Q: What does r²SCAN+rVV10 give for a neutral vacant H site (Va_H) in LuHCl [R-3m, No. 166] (H-rich)?
A: The unrelaxed formation energy E_f is 0.82 eV.

Q: What does DFT-r2SCAN give for a neutral vacant Au site (Va_Au) in half-Heusler ScAuSn (Au-rich)?
A: The unrelaxed formation energy E_f is 2.60 eV.

Task: estimate the r²SCAN+rVV10 result for a neutral vacant Te site (Va_Te) in WTe2 [P-6m2, No. 187] (Te-rich) (remark: Another defect let the crystal relax to a form that is 13 meV per atom lower, so the crystal is unstable at 0 K, and these numbers are for the undistorted form).
Answer: unrelaxed formation energy E_f 3.21 eV and change in net magnetisation 0.0 Bohr magnetons

Q: What does r²SCAN+rVV10 give for a neutral vacant Te site (Va_Te) in Ca4Bi2Te [I-42d, No. 122] (Te-rich)?
A: The unrelaxed formation energy E_f is 4.44 eV and the change in net magnetisation is 0.0 Bohr magnetons.

Q: What does DFT-r2SCAN give for a neutral vacant Ga site (Va_Ga) in Ba4Ga2O7 [P21/c, No. 14] (site 4e at 0.07 0.07 0.2, Ga-rich)?
A: The unrelaxed formation energy E_f is 9.23 eV and the change in net magnetisation is 1 Bohr magnetons.

Q: What does DFT-r2SCAN give for a neutral Ba vacancy in Ba2Si [Pnma] (site 4c at 0.02 0.25 0.17, Ba-rich)?
A: The unrelaxed formation energy E_f is 2.67 eV and the change in net magnetisation is 0.0 Bohr magnetons.

Task: estimate the r²SCAN+rVV10 result for a neutral vacant Cd site (Va_Cd) in CdInAsS [R3m, No. 160] (Cd-rich).
Answer: unrelaxed formation energy E_f 3.39 eV and change in net magnetisation 0.0 Bohr magnetons

Q: What does DFT-r2SCAN give for a neutral vacant Sc site (Va_Sc) in Sc5Hf3N8 [R-3m, No. 166] (site 9d at 0.5 0 0.5, Sc-rich)?
A: The unrelaxed formation energy E_f is 5.14 eV and the change in net magnetisation is 0.0 Bohr magnetons.

Task: estimate the DFT-r2SCAN result for a neutral vacant Cu site (Va_Cu) in Cu3Sn [P63/mmc, No. 194] (Cu-rich).
Answer: unrelaxed formation energy E_f 0.46 eV and change in net magnetisation 0.0 Bohr magnetons

Task: estimate the DFT-r2SCAN result for a neutral vacant Al site (Va_Al) in UCu4Al8 [I4/mmm, No. 139] (site 8j at 0.28 0.5 0, Al-rich).
Answer: unrelaxed formation energy E_f 1.16 eV and change in net magnetisation 0.3 Bohr magnetons

Q: What does DFT-r2SCAN give for a neutral vacant Zn site (Va_Zn) in Gd2ZnO4 [C2/m, No. 12] (Zn-rich)?
A: The unrelaxed formation energy E_f is 5.96 eV and the change in net magnetisation is 2 Bohr magnetons.

Q: What does DFT-r2SCAN give for a neutral vacant Pd site (Va_Pd) in Tm2Pd2In [P4/mbm, No. 127] (Pd-rich)?
A: The unrelaxed formation energy E_f is 1.86 eV and the change in total magnetic moment excluding 4f moments is 0.0 Bohr magnetons.